Computed values

| Crystal | Space group | Theory | Remark | Magnetic moment [μB/formula unit] |
|---|---|---|---|---|
| FeBaO3 | P4/mbm, #127 | r²SCAN | - | 4.0 |
| FeZr3O | Pm-3m, #221 | rSCAN | not the ground state | 2.52 |
| BSF | Cm, #8 | rev-vdW-DF2 | - | 0.00 |
| TiPO4 | I41/amd | r²SCAN | - | 1.00 |
| B2 ScIr | Pm-3m | LAK | - | 0.00 |
| InCr4NiSe8 | F-43m | GGA-PBEsol | doubtful; other calculations of this phase find no net moment | 10.85 |
| SbVTe4 | P-6m2, #187 | DFT-LDA | another spin order may be lower | 0.66 |
| NiFeB | Fmmm, #69 | GGA-PBEsol | - | 1.62 |
| CuCo7Ta3W | P3m1, #156 | mBEEF | another spin order may be lower | 9.31 |
| SnMnCa | P4/nmm, #129 | optB88-vdW | - | 0.00 |
| NiIrPt | P3m1, #156 | GGA-PBEsol | another spin order may be lower | 0.59 |
| Al4NiMn3 | C2/m, #12 | r²SCAN | another spin order may be lower | 9.24 |
| NbCa3O5 | P-1, #2 | r²SCAN | the magnetic order is undecided | 0.33 |
| potassium tetrahydroaluminate (KAlH4) | Cmcm, #63 | r²SCAN | - | 0.00 |
| SnAlNi3 | C2/m, #12 | r²SCAN | - | 0.00 |
| NiMn2Ge | I4/mmm, #139 | r²SCAN | the magnetic order is undecided | 7.65 |
| Sn3Rh | Cmce, #64 | r2SCAN+rVV10 | - | 0.00 |
| NiPdCo2Ru4 | Amm2, #38 | DFT-LDA | another spin order may be lower | 2.94 |
| PtGe64 | R-3m, #166 | r2SCAN+rVV10 | - | 0.00 |
| CrLiH4 | I4_1/amd, #141 | r²SCAN | - | 2.93 |
| CrAgSrSe3 | P2_1/m, #11 | r²SCAN | - | 3.0 |
| BeNi2DySi | I4mm, #107 | r²SCAN | 4f moments left out; the magnetic order is undecided | 0.57 |
| Ir3CoMo12 | Fm-3, #202 | r²SCAN | another spin order may be lower | 3.40 |
| Li5CrI8 | Cmmm | r2SCAN+rVV10 | the magnetic order is undecided | 3.00 |